Calculations on Pd2Ni13 (space group P-1, No. 2) with PET-OMat-S (machine-learned potential) yield a volume of the conventional unit cell of 171.6 Å³ and a number of atoms in the cell of 15.
With r2SCAN, we obtain for MoNi4 (space group I4/m) a unit cell volume of 113.0 Å³ and a number of formula units Z of 2.
Calculations on LiSrMnCl6 (space group C2, No. 5) with r2SCAN+U+rVV10 yield a unit cell volume (18 atoms) of 436.3 Å³.
Calculations on RuIr (space group Pm-3m, No. 221) with SevenNet-l3i5 (machine-learned potential) yield a cell volume V of 28.62 Å³, a number of formula units Z of 1 and a volume per atom of 14.31 Å³.
With r2SCAN, we obtain for Ta4N2PAs (space group P-6m2, No. 187) a unit cell volume (8 atoms) of 109.5 Å³ and a volume per atom of 13.69 Å³.
With optB86b-vdW, we obtain for LaBiO2I2 (space group Pmma, No. 51) a unit cell volume (Z = 2) of 305.4 Å³ and a volume per atom of 25.45 Å³.
With PBE, we obtain for Co3Ni2Pd (space group P-3m1, No. 164) a unit cell volume of 70.67 Å³ and a number of atoms in the cell of 6.
With PBEsol, we obtain for NiPtCu2 (space group I4/mmm) a cell volume (8 atoms) of 96.69 Å³ and a volume per atom of 12.09 Å³.
Calculations on LaCuO3 (space group Pnma, No. 62) with r2SCAN+U yield a cell volume of 231.0 Å³, a number of atoms in the cell of 20 and a volume per atom of 11.55 Å³.
Calculations on CrF2 (space group P2_1/c, No. 14) with r2SCAN yield a cell volume V of 78.12 Å³ and a number of formula units Z of 2.
With r2SCAN, we obtain for YWO4Br (space group P-1) a unit-cell volume of 502.0 Å³, a number of atoms in the cell of 28 and a volume per atom of 17.93 Å³.
With r2SCAN+rVV10, we obtain for GeBiTe3 (space group P2_1/m, No. 11) a unit-cell volume (10 atoms) of 311.8 Å³ and a volume per atom of 31.18 Å³.
With PET-OMat-S (machine-learned potential), we obtain for InGa2Al3As6 (space group P3m1, No. 156) a cell volume V (12 atoms) of 295.0 Å³.
Calculations on CSi3 (space group R3m, No. 160) with LDA yield a cell volume V (hexagonal axes, 12 atoms) of 169.3 Å³.
With PBEsol, we obtain for ZrSi6C5Ge2 (space group R3m) a volume of the unit cell (hexagonal axes) of 569.7 Å³, a number of atoms in the cell of 42 and a volume per atom of 13.56 Å³.
With r2SCAN, we obtain for Ni3S2 (space group Cmcm, No. 63) a unit cell volume of 243.0 Å³ and a number of formula units Z of 4.
Calculations on CrMoCl6 (space group P-62m, No. 189) with r2SCAN+U yield a cell volume V (16 atoms) of 428.2 Å³.
Calculations on ordered AuBS0.5TeSe0.5 (space group C2, No. 5) with r2SCAN yield a cell volume V (16 atoms) of 330.6 Å³ and a volume per atom of 20.67 Å³.
With BEEF-vdW, we obtain for BaCuSeF (space group P4/nmm, No. 129) a cell volume (8 atoms) of 171.8 Å³.
With r2SCAN, we obtain for HfCrSi (space group Pnma, No. 62) a cell volume V (Z = 4) of 190.0 Å³.
Calculations on AlTe (space group Fm-3m, No. 225) with HSE06 yield a volume of the conventional unit cell (8 atoms) of 196.2 Å³.
Calculations on Sc4FeBi (space group C2/c, No. 15) with SevenNet-l3i5 (machine-learned potential) yield a unit-cell volume (24 atoms) of 533.4 Å³.
Calculations on Sc4FeRu3 (space group Im-3m, No. 229) with r2SCAN yield a conventional cell volume (Z = 2) of 263.5 Å³.
With PBEsol, we obtain for SrMgLa2 (space group Pmm2, No. 25) a unit cell volume of 138.9 Å³ and a number of atoms in the cell of 4.
With r2SCAN+rVV10, we obtain for RbLu2ScO5 (space group P3m1, No. 156) a cell volume of 130.0 Å³ and a number of formula units Z of 1.
Calculations on orthorhombic GdTiO3 with PBE+U yield a unit-cell volume (Z = 4) of 240.4 Å³.
With r2SCAN, we obtain for Hg2GaBi5 (space group Cm, No. 8) (remark: doubtful: it relaxed to a cell whose proportions differ from the given one's by over 8%) a unit cell volume of 491.2 Å³ and a number of formula units Z of 2.
Calculations on Si (space group I4/mmm, No. 139) with HSE06 yield a cell volume V (2 atoms) of 28.37 Å³.
Calculations on Hg2C (space group Fm-3m, No. 225) with LAK yield a unit-cell volume of 239.6 Å³, a number of formula units Z of 4 and a volume per atom of 19.97 Å³.
With HISS, we obtain for CaSb2 (space group P21/m) (remark: doubtful: it relaxed to a cell whose proportions differ from the given one's by over 8%) a cell volume (6 atoms) of 176.8 Å³.
With r2SCAN+rVV10, we obtain for Sr4PdSe3 (space group R-3m) a unit cell volume (hexagonal axes, Z = 3) of 723.6 Å³ and a volume per atom of 30.15 Å³.
Calculations on half-Heusler ScNiSb with LAK yield a conventional cell volume of 233.8 Å³ and a number of atoms in the cell of 12.